Calculated properties

* Bi7Ta3O18 in P1, interstitial Be (Be_i): r²SCAN, against HSE06's band edges depth of the donor charge transition level from the CBM 0.70 eV, ionisation energy of the defect's deepest level with respect to the closer band edge 0.70 eV
* TiNi14Cu in P4/mmm: DFT-r2SCAN Ti 3d electron count per atom (filled states) 3.0, titanium 3d band centre (filled states only, Fermi level at zero) -2.88 eV, Ni 3d electron count per atom (filled states) 8.8, nickel 3d band centre (filled states only, Fermi level at zero) -2.25 eV, Cu 3d electron count per atom (filled states) 9.7, copper 3d band centre (filled states only, Fermi level at zero) -2.95 eV
* Ta3MoZn8 in P3m1: DFT-r2SCAN imaginary part of the dielectric constant due to interband transitions at 3 eV 15, imaginary part of the dielectric constant due to interband transitions at 5 eV 8.0
* CaMoO3 in I4/mcm, keeping the SrMoO3 lattice: DFT-r2SCAN density of states within about 0.4 eV of the Fermi energy 0.492 states/eV per atom
* ordered Mg0.5Hg0.5S in R3m, p-type carriers: r²SCAN with spin–orbit coupling (remark: The undoped crystal's own electrons and holes change the coefficient by 10 μV/K or more up to 10¹⁸ per cm³ at 900 K, and the second set's often at heavier doping and lower temperature too. Those values hang on the gap, and on giving electrons and holes the same relaxation time. r2SCAN usually makes a gap too narrow. HSE06 gives these bands a gap of 1.68 eV) maximum power factor per unit relaxation time (PF/τ) at 300 K 13 ×10¹⁰ W/(m K² s), maximum power factor per unit relaxation time (PF/τ) at 600 K 29 ×10¹⁰ W/(m K² s), maximum power factor per unit relaxation time (PF/τ) at 900 K 45 ×10¹⁰ W/(m K² s)
* Ba8MgAg2 in Cm: DFT-r2SCAN nearest-neighbour bond length d(Ba–Ag) 3.45 angstrom, nearest-neighbour bond length d(Ba–Mg) 3.86 angstrom
* CuF3, neutral Cu vacancy in a sheet, 32-atom cell: r²SCAN+D3(BJ)-ATM IP 10.24 eV
* Dy4B6O15 in C2/c: DFT-r2SCAN me* 1.70 m0
* Sr2Ag3Zn4Sn in C222, Cd substituting for Zn (site 1 of 3), 1 in 12: HISS density of states within about 0.4 eV of the Fermi energy 0.378 states/eV per atom
* Fe13Ge2 in P-1: DFT-r2SCAN elastic tensor component C11 274 GPa, elastic tensor component C12 110 GPa, elastic tensor component C13 103 GPa, elastic tensor component C22 245 GPa, elastic tensor component C23 129 GPa, elastic tensor component C33 236 GPa
* ZnAs in P-1: DFT-r2SCAN phonon free energy Fph(50 K) 27 meV/atom, phonon free energy Fph(100 K) 21 meV/atom, phonon free energy Fph(200 K) -2 meV/atom, phonon free energy Fph(298 K) -36 meV/atom, phonon free energy Fph(600 K) -185 meV/atom, phonon free energy Fph(1000 K) -441 meV/atom
* monoclinic ZrO2, substitutional As on the O site (As_O), 4e site (0.43, 0.17, 0.66): r²SCAN with HSE06 band edges (remark: further charges may be stable) free-to-bound emission linewidth at 300 K (hole capture in charge state -1) 0.61 eV
* SrMgCoF6 in P-31c: r²SCAN+U bulk elastic modulus 75 GPa
* AgSc2O2(PO4) in C2/c: r²SCAN+rVV10 calculated density 4.53 g/cm3, ΔE vs. competing phases 130 meV/atom, energy of cohesion 6.04 eV atom⁻¹
* HfTe4Cl6 in P-1: r²SCAN+rVV10 shifted to the HSE06 gap 589 nm refractive index for polarization 14° off the c-axis 0.93, refractive index at 589 nm nearly normal to the bc plane 1.66, index of refraction at 30° to the b-axis for a wavelength of 589 nm 2.22
* ScSbO4 in I41md: r²SCAN shifted to the HSE06 gap n(0) 1.98, electronic contribution to the dielectric constant 3.90, index of refraction at 589 nm 2.02, long-wavelength Δn 0.089, Δn at 589 nm 0.091, Abbe number 33
* Y4GaN2S in P-6m2: DFT-r2SCAN elastic tensor component C11 194 GPa, elastic tensor component C12 64.5 GPa, elastic tensor component C13 69.9 GPa, elastic tensor component C33 187 GPa, elastic tensor component C44 73.7 GPa
* La2IrGe in P21/m: DFT-r2SCAN elastic tensor component C11 86.3 GPa, elastic tensor component C12 62.0 GPa, elastic tensor component C13 49.4 GPa, elastic tensor component C22 111 GPa, elastic tensor component C23 76.0 GPa, elastic tensor component C33 101 GPa
* CsAcW2O7 in P4/mmm: r²SCAN+U ΔEf -2.64 eV atom⁻¹
* Hf3Mn2Ni in P4/mmm: DFT-r2SCAN optical reflectivity R at 450 nm 51 %, optical reflectivity R at 550 nm 47 %, optical reflectivity R at 633 nm 50 %, optical reflectivity R at 650 nm 52 %
* VRhAs in Pnma, at T = 300 K: DFT-r2SCAN 100 × F_cubic/F_harmonic at classical thermal displacements 18, percentage of the inverse lifetime of heat-carrying phonons due to four-phonon collisions 4, coherence contribution to lattice thermal conductivity in percent 2
* RhTe6Cl3 in R-3c: r²SCAN with spin–orbit coupling valence-band spin-orbit splitting ΔSO 0.77 eV, VB spin splitting 0.00 meV, valence-band spin-splitting coefficient α 0.00 eV Å, conduction-band spin splitting 0.00 meV, spin-splitting parameter α of the conduction band 0.00 eV Å
* Al2TeS4 in I4/m: DFT-r2SCAN mean longitudinal optical phonon energy 34 meV
* cinnabar (HgS) in P3221: DFT-r2SCAN static dielectric constant κ 13.3 [observed: static permittivity = 20 (cinnabar, at 1 MHz)]
* YAu3Ga3 in P21/m: DFT-r2SCAN elastic tensor component C46 6.9 GPa
* Y2ZnGa8 in P4/mmm: DFT-r2SCAN volume-specific absorption cross-section σ_abs/V of a small sphere in H₂O (400–700 nm) 9.9 μm²/μm³, volume-specific absorption cross-section σ_abs/V of a small sphere in H₂O (700–1350 nm) 2.8 μm²/μm³
* CsAuClF2 in C2/m: DFT-r2SCAN (remark: doubtful) mh* (harmonic average over directions) 4.268 m0
* BaSrAsI in R3m, (11-20) in-plane biaxial strain of +1.6%, no out-of-plane cell relaxation: DFT-PBEsol min. optical phonon freq. at Γ (imag. as negative) 48.90 cm^-1
* BiScO3 in R-3: DFT-r2SCAN specific heat cv at 298 K 0.343 J/(g K)
* PdInGe in F-43m: DFT-r2SCAN cell volume per atom 19.9 Å3/atom
* (H3O)Nd(SO4)2 in P21/c: DFT-HSE06 (remark: 4f levels left out) theoretical band gap 7.56 eV
* CrIrP in Pnma: DFT-r2SCAN ΔEf -0.58 eV atom⁻¹